Calculated properties

| Compound | Space group | System | Theory | Remark | Result |
|---|---|---|---|---|---|
| FeTeS | Pmn21, no. 31 | - | r2SCAN + spin-orbit coupling | - | energy separation of the spin-split valence bands 12 meV; conduction-electron spin splitting 12 meV |
| InNbO4 | P2/c | Ga substituting for Nb, 1 in 4 | AM05 | - | M_tot per cell 2 μ_B; maximum local spin moment 0.548 μ_B |
| Sr3Pa2MgP6 | C2/m | - | r2SCAN+rVV10 | - | valence-band separation E_v1 − E_v2 0.00 eV |
| In(101) on WSi2(001) (molybdenum disilicide structure) | - | - | r2SCAN+rVV10 | - | work of separation (WoS) 1.78 J/m²; min(W_sep, 2γ_metal) 1.03 J/m²; equilibrium wetting angle θ_eq 0 °; interface distance d_int 2.31 Å |
| La-Hg compound La3Hg2 | I4/mmm, no. 139 | - | HSE06 | - | calculated electronic band gap 0.00 eV |
| zincospiroffite (Zn2Te3O8) | - | N-for-O substitution, 8f lattice site located at 0.24, 0.52, 0.46 | r2SCAN with HSE06 band edges | - | luminescence band width at 300 K for capture of an electron by the defect with charge 0 0.58 eV |
| Bi2Se2S | R3m, no. 160 | Pb-for-Bi substitution, lattice site 3a (0 0 0.2), growth environment most favourable for its incorporation | r2SCAN+rVV10 with HSE06 band edges | - | defect formation energy at the valence band maximum (q = 0) 0.72 eV; defect formation energy at the valence band maximum (q = -1) 0.72 eV |
| indium aluminum antimonide (InAl3Sb4) | P3m1, no. 156 | - | r2SCAN | - | net magnetization 0.00 μB per atom |
| ScSb3S6 | P21/m, no. 11 | - | r2SCAN + spin-orbit coupling | The undoped crystal's own electrons and holes change the coefficient by 10 μV/K or more up to 10¹⁸ per cm³ at 900 K, and the second set's often at heavier doping and lower temperature too. Those values hang on the gap, and on giving electrons and holes the same relaxation time. r2SCAN usually makes a gap too narrow. HSE06 gives these bands a gap of 1.38 eV | n_i at 600 K 9.3e+15 cm^-3; n_i at 900 K 3.8e+17 cm^-3 |
| Zr-Mn-Pd compound ZrMnPd6 | P4/mmm, no. 123 | in the TaMnPd6 lattice | r2SCAN | - | bulk modulus K 198 GPa |
| lead selenide (110)/aluminum antimonide (110) interface | - | - | r2SCAN+rVV10 | - | work of interfacial separation 1.10 J/m²; shortest distance across the interface 2.43 Å |
| Hf2TaSe3Te3 | P3m1, no. 156 | (0001) biaxial strain, ε = -4.5% | rVV10 | doubtful | mean density of states in a window of roughly ±0.2 eV centred on E_F 0.481 states/eV per atom |